Computed values

crystal & space group & theory & result \\
\hline
orthorhombic intermetallic Au10Al2Bi & Fmmm & r2SCAN meta-GGA & unit cell volume (52 atoms) 988.5 Å³; volume per atom 19.01 Å³ \\
monoclinic cadmium zinc oxide (CdZn3O4) & Pm & MACE-MPA-0 (machine-learned potential) & unit cell volume 107.6 Å³; number of atoms in the cell 8 \\
Nb4Co5Sb5 & I-4 & r2SCAN meta-GGA & unit cell volume (28 atoms) 509.0 Å³ \\
orthorhombic rhenium chromium boride (ReCrB2) & Amm2 & r2SCAN meta-GGA & unit cell volume 72.90 Å³; number of formula units Z 2 \\
orthorhombic germanium selenide & Pnma & r2SCAN+D4 & unit cell volume (Z = 8) 385.6 Å³; volume per atom 24.10 Å³ \\
orthorhombic hafnium niobium nitride (Hf3Nb5N8) & Amm2 & r2SCAN meta-GGA & unit cell volume 354.9 Å³; number of atoms in the cell 32; volume per atom 11.09 Å³ \\
cubic intermetallic Ni2Sn & Fd-3m & r2SCAN meta-GGA & unit cell volume 329.0 Å³; number of formula units Z 8; volume per atom 13.71 Å³ \\
rhombohedral intermetallic Nb4Rh & R-3m & r2SCAN meta-GGA & unit cell volume (hexagonal axes, Z = 3) 255.9 Å³ \\
tetragonal intermetallic ZrPt8 & I4/mmm & HSE06 hybrid DFT & unit cell volume (18 atoms) 280.2 Å³ \\
rhombohedral intermetallic Nb7Pt & R-3m & r2SCAN meta-GGA & unit cell volume (hexagonal axes) 842.4 Å³; number of atoms in the cell 48 \\
monoclinic Li2CdSiSe2Te2 & C2 & HSE06 hybrid DFT & unit cell volume (Z = 2) 431.3 Å³ \\
hexagonal titanium tantalum aluminum carbide (TiTa2AlC2) & P63/mmc & DFT (PBEsol) & unit cell volume 152.8 Å³; number of atoms in the cell 12 \\
monoclinic V4Te3Se5 & Pm & DFT (PBEsol) & unit cell volume (12 atoms) 237.3 Å³ \\
orthorhombic CuAlAsBr & I212121 & PET-OMAD-S (machine-learned potential) & unit cell volume 370.6 Å³; number of formula units Z 4 \\
K4Ta2Se9 & P-1 & r2SCAN meta-GGA & unit cell volume 961.2 Å³; number of formula units Z 2 \\
rhombohedral HfTiNO & R3m & DFT (PBEsol) & unit cell volume (hexagonal axes) 126.3 Å³; number of formula units Z 3 \\
monoclinic Sc3In3AlGaN8 & Cm & DFT (PBE) & unit cell volume 372.6 Å³; number of atoms in the cell 32; volume per atom 11.64 Å³ \\
triclinic HfZr5S2Se10 & P1 & rev-vdW-DF2 & unit cell volume (Z = 1) 444.4 Å³ \\
zinc blende SiGe & - & DFT (PBEsol) & unit cell volume 171.6 Å³; number of formula units Z 4; volume per atom 21.45 Å³ \\
tetragonal MgHgSi2P4 & I-4 & r2SCAN+rVV10 & unit cell volume 332.3 Å³; number of formula units Z 2; volume per atom 20.77 Å³ \\
tetragonal calcium iridium zinc carbide (Ca2IrZnC) & P4/mmm & PET-OMat-S (machine-learned potential) & unit cell volume 100.9 Å³; number of formula units Z 1; volume per atom 20.19 Å³ \\
cubic copper niobium sulfide (CuNb4S8) & F-43m & DFT (PBEsol) & unit cell volume (52 atoms) 949.5 Å³; volume per atom 18.26 Å³ \\
Cu2HgSiSe3S & Cm & r2SCAN meta-GGA & unit cell volume (Z = 2) 346.4 Å³ \\
CuPt-type InAlP2 & - & DFT (PBEsol) & unit cell volume (hexagonal axes, 12 atoms) 273.7 Å³ \\